{"formula": "Rh2CoSrO6", "sg": "P312", "xc": "r²SCAN+U", "unit cell volume (Z = 2) [Å³]": 267.8, "volume per atom [Å³]": 13.39}
{"formula": "RhWTa2", "sg": "Fm-3m", "xc": "vdW-DF-cx", "unit cell volume [Å³]": 259.5, "number of atoms in the cell": 16, "volume per atom [Å³]": 16.22}
{"formula": "NbZrSr2O6", "sg": "P4/mmm", "xc": "BLYP", "unit cell volume (10 atoms) [Å³]": 144.4}
{"formula": "GaBN2", "sg": "P3m1", "xc": "optB88-vdW", "unit-cell volume [Å³]": 35.50, "number of atoms in the cell": 4, "volume per atom [Å³]": 8.874}
{"formula": "YLiSi", "sg": "P4/nmm", "xc": "vdW-DF-cx", "conventional cell volume [Å³]": 118.0, "number of atoms in the cell": 6, "volume per atom [Å³]": 19.67}
{"formula": "ZrSi3C4", "sg": "P3m1", "xc": "PBE", "unit cell volume [Å³]": 95.28, "number of atoms in the cell": 8}
{"formula": "Ag3BO3", "sg": "R32", "xc": "r2SCAN", "conventional cell volume (hexagonal axes) [Å³]": 280.6, "number of atoms in the cell": 21}
{"formula": "ZnNi3O4", "sg": "R3m", "xc": "r²SCAN+U", "volume of the unit cell (hexagonal axes) [Å³]": 235.4, "number of atoms in the cell": 24}
{"formula": "Yb2SO", "sg": "P4/mmm", "xc": "revTPSS", "volume of the conventional unit cell (4 atoms) [Å³]": 72.19}
{"formula": "ZrIn2Cl6", "sg": "P-31m", "xc": "r²SCAN+rVV10", "cell volume [Å³]": 286.0, "number of formula units Z": 1}
{"formula": "cubic GeTe", "sg": "Fm-3m", "xc": "LAK", "unit cell volume [Å³]": 228.3, "number of formula units Z": 4}
{"formula": "Sn2Ga2In2Mn6Mg", "sg": "P6/mmm", "xc": "r2SCAN", "volume of the unit cell (13 atoms) [Å³]": 231.7, "volume per atom [Å³]": 17.82}
{"formula": "IrRhFe", "sg": "P4/mmm", "xc": "r2SCAN", "cell volume (Z = 4) [Å³]": 161.3, "volume per atom [Å³]": 13.44}
{"formula": "K16LiCaV8Mn6H48", "sg": "Fm-3m", "xc": "r²SCAN+rVV10", "unit cell volume [Å³]": 3891, "number of formula units Z": 4}
{"formula": "GdAg2In", "sg": "Pm-3m", "xc": "PET-OMat-S (machine-learned potential)", "volume of the conventional unit cell [Å³]": 364.1, "number of atoms in the cell": 16}
{"formula": "W3Ta2Ge", "sg": "R-3m", "xc": "PBEsol", "unit cell volume (hexagonal axes) [Å³]": 297.2, "number of atoms in the cell": 18}
{"formula": "Rh2Ir7", "sg": "P-31m", "xc": "r2SCAN", "cell volume V (Z = 1) [Å³]": 126.8}
{"formula": "LiPt7", "sg": "Fm-3m", "xc": "PBE", "cell volume [Å³]": 482.5, "number of atoms in the cell": 32}
{"formula": "InAgSbSe4", "sg": "Imma", "xc": "r²SCAN+rVV10", "conventional cell volume (28 atoms) [Å³]": 734.4, "volume per atom [Å³]": 26.23}
{"formula": "ZnLiBN2", "sg": "I-4m2", "xc": "PET-OMAD-S (machine-learned potential)", "conventional cell volume [Å³]": 119.5, "number of atoms in the cell": 10}
{"formula": "HfY2O5", "sg": "Pnma", "xc": "HSE06", "unit-cell volume (Z = 4) [Å³]": 437.1, "volume per atom [Å³]": 13.66}
{"formula": "Ga3SbAs4", "sg": "P3m1", "xc": "LDA", "cell volume V [Å³]": 196.4, "number of formula units Z": 1}
{"formula": "Ga2Al2Ti2Lu", "sg": "Imm2", "xc": "PET-OMAD-S (machine-learned potential)", "volume of the unit cell [Å³]": 239.0, "number of atoms in the cell": 14, "volume per atom [Å³]": 17.07}
{"formula": "BiLu", "sg": "Pm-3m", "xc": "SCAN", "volume of the conventional unit cell (2 atoms) [Å³]": 53.86, "volume per atom [Å³]": 26.93}
{"formula": "alpha-NaSbS2", "xc": "RPBE", "conventional cell volume [Å³]": 432.8, "number of formula units Z": 4}
{"formula": "rocksalt ZrN", "xc": "PBE", "unit cell volume [Å³]": 96.40, "number of formula units Z": 4}
{"formula": "Al2PtHf2", "sg": "P4/mbm", "xc": "r2SCAN", "unit cell volume [Å³]": 177.4, "number of atoms in the cell": 10, "volume per atom [Å³]": 17.74}
{"formula": "TiYGe", "sg": "I4/mmm", "xc": "r2SCAN", "volume of the unit cell (Z = 4) [Å³]": 254.2}
{"formula": "In3PdBa2", "sg": "Cm", "xc": "r2SCAN", "unit cell volume [Å³]": 372.2, "number of formula units Z": 2}
{"formula": "Ir2HfTiY", "sg": "I-4m2", "xc": "PET-OMat-S (machine-learned potential)", "volume of the conventional unit cell [Å³]": 206.7, "number of atoms in the cell": 10}
{"formula": "Al3BN2Sb2", "sg": "Pm", "xc": "rVV10", "volume of the unit cell [Å³]": 139.5, "number of formula units Z": 1, "volume per atom [Å³]": 17.43}
{"formula": "In2PAs", "sg": "P-4m2", "xc": "PBE", "unit cell volume (4 atoms) [Å³]": 112.8}